[r2SCAN+rVV10] AgFe2GaTe4 [I-42m], at 300 K: 50% quantile of the κ_L-weighted phonon frequency distribution = 26 cm^-1, 90% quantile of the κ_L-weighted phonon frequency distribution = 78 cm^-1
[r2SCAN meta-GGA] YScAl [Pnma], interstitial N: single-atom nitrogen binding energy in the host = 3.77 eV, change in cell volume induced by one extra nitrogen atom = -1.3 Å^3, difference in total cell magnetic moment (with minus without one interstitial N atom) = 0.00 Bohr magnetons
[r2SCAN+rVV10 shifted to the HSE06 gap] CsLiSiAs2 [Cmme]: long-wavelength limit of the optical refractive index n_∞ = 2.57, optical permittivity ε_opt = 6.60, real part of the complex refractive index at 589 nm = 2.97, birefringence Δn at long wavelengths = 0.350, double refraction for 589 nm light = 0.562, E_onset (direct absorption, α = 1/μm) = 1.98 eV
[r2SCAN meta-GGA] Zr2Ni9Sb [P4/mmm]: interband ε_2 at 0.5 eV = 17, interband ε_2 at 0.75 eV = 48, interband ε_2 at 1 eV = 42, interband ε_2 at 1.25 eV = 39, interband ε_2 at 1.5 eV = 54, interband ε_2 at 2 eV = 31